DFT results

AlAs₈Ga₇ (space group F4̄3m, No. 216) | HSE06+D3 | unit cell volume 1412 Å³ | number of formula units Z 4
CGe₃Pb₆ (space group R3m, No. 160) | DFT-PBEsol | unit cell volume (hexagonal axes) 920.2 Å³ | number of formula units Z 3
indium orthoniobate (space group F4̄3m, No. 216) | DFT-HSE06 | unit cell volume 699.3 Å³ | number of formula units Z 4 | volume per atom 29.14 Å³
AsBr₂RbSn₂ (space group P6̄m2, No. 187) | DFT-PBEsol | unit cell volume 186.2 Å³ | number of atoms in the cell 6
ordered Cd₀.₂Hg₀.₈Te (space group R3m, No. 160) | DFT-PBEsol | unit cell volume (hexagonal axes, 30 atoms) 1036 Å³
BaMo₂P₂ (space group I4/mmm, No. 139) | DFT-r2SCAN | unit cell volume 209.4 Å³ | number of formula units Z 2
AuCuSn₈ (space group C222, No. 21) | DFT-PBEsol | unit cell volume (Z = 2) 480.0 Å³ | volume per atom 24.00 Å³
indium(III) antimonide (space group Pa3̄, No. 205) | revPBE | unit cell volume 548.9 Å³ | number of formula units Z 8